Compound & Symmetry & Functional & Lightness in the CIE L*a*b* color space & CIELAB a* (+ red, − green) & CIELAB b* (+ yellow, − blue) & Chroma (C*$_{ab}$) \\
\hline
Sr2PdSi3 & Fmmm & r2SCAN meta-GGA & 66 & 4 & 1 & 4 \\
Ag$_{3}$AuZn & C2/m & r2SCAN meta-GGA & 94 & -2 & 15 & 15 \\
ErCoSi$_{2}$ & Cmcm & r2SCAN meta-GGA & 69 & 3 & 0.00 & 3 \\
Zr$_{4}$Sb$_{3}$ & I-43d & r2SCAN meta-GGA & 72 & 5 & 5 & 7 \\
Y$_{2}$HfNiCu$_{2}$Al$_{3}$ & Amm2 & r2SCAN meta-GGA & 77 & 0.00 & 0.00 & 1 \\
Mg$_{4}$PdPtSi$_{2}$ & P-6m2 & r2SCAN meta-GGA & 76 & 1 & 2 & 2 \\
YRh$_{2}$Al & Fm-3m & r2SCAN meta-GGA & 68 & 8 & -9 & 12 \\
NbPd12Cu3 & P4/mmm & r2SCAN meta-GGA & 84 & 2 & 6 & 7 \\
MnAu$_{5}$ & P4/mmm & r2SCAN meta-GGA & 82 & 12 & 14 & 18 \\
YFe$_{2}$Si$_{2}$B & P4/mmm & r2SCAN meta-GGA & 72 & 4 & 4 & 6 \\
Nb$_{2}$Au & I4/mmm & r2SCAN meta-GGA & 82 & 0.00 & 4 & 4 \\
Li$_{15}$Si$_{4}$ & I-43d & r2SCAN meta-GGA & 71 & -4 & 4 & 6 \\
TiZn$_{2}$Sn & P4/mmm & r2SCAN meta-GGA & 76 & 1 & 1 & 2 \\
ScPd$_{5}$Cu$_{2}$ & Pbam & r2SCAN meta-GGA & 81 & 2 & 2 & 3 \\
Y$_{3}$Ir$_{2}$Zn$_{9}$ & Immm & r2SCAN meta-GGA & 81 & 3 & 8 & 9 \\
YPd4GaAl2 & R-3m & r2SCAN meta-GGA & 84 & 1 & 22 & 22 \\